Calculated properties

[r2SCAN+rVV10] film of trigonal SiTe2(01-11) on rhombohedral LaCuO2(01-12): minimum interfacial distance = 1.67 Å, interfacial dipole energy = 0.722 eV
[r2SCAN+rVV10] film of hexagonal Zn(0001) on cubic Na2Se(111): minimum interfacial distance = 2.73 Å, interfacial dipole energy = 1.62 eV
[r2SCAN+rVV10] film of orthorhombic PtSi(100) on monoclinic SrBi2O4(100): minimum interfacial distance = 1.65 Å, interfacial dipole energy = 2.48 eV
[r2SCAN+rVV10] film of cubic In2O3(100) on rhombohedral MgPdF6(01-12): minimum interfacial distance = 1.94 Å
[r2SCAN+rVV10] film of fcc Pt(110) on monoclinic Ga2O3(100): minimum interfacial distance = 2.27 Å, interfacial dipole energy = 0.738 eV
[r2SCAN+rVV10] film of hexagonal Ru(0001) on PbFCl-type BaHBr(001): minimum interfacial distance = 2.63 Å, interfacial dipole energy = 1.03 eV
[r2SCAN+rVV10] R-3c Ti2O3(01-12) on C2/c Ta2O5(100): minimum interfacial distance = 1.98 Å, interfacial dipole energy = -1.51 eV
[r2SCAN+rVV10] film of cubic MgAg(100) on cubic InAs(110): minimum interfacial distance = 2.59 Å, interfacial dipole energy = -0.30 eV
[r2SCAN+rVV10] film of cementite-type Cr3C(001) on zircon-type CaCrO4(110): minimum interfacial distance = 1.79 Å, interfacial dipole energy = -0.84 eV
[r2SCAN+rVV10] film of hexagonal Nb2GaC(0001) on hexagonal AlN(0001)B, fit 2: minimum interfacial distance = 2.41 Å, interfacial dipole energy = 1.09 eV
[r2SCAN+rVV10] film of tetragonal ZrH2(101) on rhombohedral GeTe(11-20): minimum interfacial distance = 2.38 Å, interfacial dipole energy = -0.91 eV
[r2SCAN+rVV10] P63/mmc NiAs(10-10) on R-3m Sr2NBr(10-14): minimum interfacial distance = 1.88 Å, interfacial dipole energy = 2.18 eV
[r2SCAN+rVV10] film of orthorhombic Ta5B6(010) on cubic AlSb(110): minimum interfacial distance = 2.06 Å
[r2SCAN+rVV10] I4/mcm Ta5Si3(101) on Pmc21 AlGaN2(100) [wurtzite (11-20)]: minimum interfacial distance = 2.09 Å, interfacial dipole energy = -0.23 eV
[r2SCAN+rVV10] film of cubic YPd3(110) on orthorhombic ZrGeTe4(010): minimum interfacial distance = 2.59 Å, interfacial dipole energy = 0.08 eV
[r2SCAN+rVV10] film of C15 NdMg2(100) on cubic Si(100): minimum interfacial distance = 2.67 Å, interfacial dipole energy = -1.27 eV
[r2SCAN+rVV10] P-6m2 MoP(0001) on Fm-3m SrF2(111): minimum interfacial distance = 2.32 Å, interfacial dipole energy = 1.68 eV
[r2SCAN+rVV10] film of hexagonal Hf5Si3(0001) on cubic SrF2(111): minimum interfacial distance = 2.11 Å, interfacial dipole energy = 1.91 eV
[r2SCAN+rVV10] film of cubic NbO(100) on cubic Li2AgSb(100): minimum interfacial distance = 1.96 Å, interfacial dipole energy = -0.23 eV
[r2SCAN+rVV10] film of B2 TbMg(110) on cubic PbTe(110): minimum interfacial distance = 2.99 Å
[r2SCAN+rVV10] Fm-3m Ag(111) on R-3c InF3(0001): minimum interfacial distance = 2.28 Å, interfacial dipole energy = -1.66 eV
[r2SCAN+rVV10] film of benitoite-type BaTiSi3O9(11-20) on orthorhombic Ta3N5(110): minimum interfacial distance = 1.74 Å
[r2SCAN+rVV10] film of cubic CoSi2(111) on cubic MgSe(100): minimum interfacial distance = 2.50 Å, interfacial dipole energy = 1.28 eV
[r2SCAN+rVV10] film of tetragonal Cu2ZnGeS4(001) on cubic Cu3TaS4(100): minimum interfacial distance = 2.25 Å
[r2SCAN+rVV10] film of TaN(10-10) [P-6m2] on cubic InSb(100): minimum interfacial distance = 2.17 Å, interfacial dipole energy = 1.62 eV
[r2SCAN+rVV10] P21/m MoTe2(001) on I-42d CdSiAs2(110): minimum interfacial distance = 3.46 Å, interfacial dipole energy = -0.12 eV
[r2SCAN+rVV10] film of face-centered cubic Ag(111) on 4H-CdBr2(0001) [4H polytype], fit 2: minimum interfacial distance = 3.08 Å, interfacial dipole energy = 0.368 eV
[r2SCAN+rVV10] film of hexagonal NbN(10-10) on orthorhombic BaPbO3(121): minimum interfacial distance = 1.80 Å, interfacial dipole energy = 0.34 eV
[r2SCAN+rVV10] film of cubic YMg(100) on tetragonal AlInAs2(001) [zincblende (100)]: minimum interfacial distance = 2.68 Å, interfacial dipole energy = -1.08 eV
[r2SCAN+rVV10] P63/mmc C(0001) on Fm-3m PbS(100): minimum interfacial distance = 3.53 Å, interfacial dipole energy = -0.04 eV
[r2SCAN+rVV10] film of β′-TaRu(101) on cubic CdTe(100): minimum interfacial distance = 2.61 Å, interfacial dipole energy = -0.900 eV
[r2SCAN+rVV10] film of CrB-type NiB(110) on tetragonal CaMoO4(001): minimum interfacial distance = 1.95 Å, interfacial dipole energy = 0.39 eV